Cu3 Er1 O8 Pb2 Sr2 (P4/mmm) | DFT-r2SCAN | T$_N$ (without 4f moments) 236 K | MFA critical temperature neglecting the 4f magnetic moments 398 K | θ$_{CW}$ without 4f moments -331 K | energy span of the magnon dispersion 468 meV | fastest spin-wave speed 150 km s⁻¹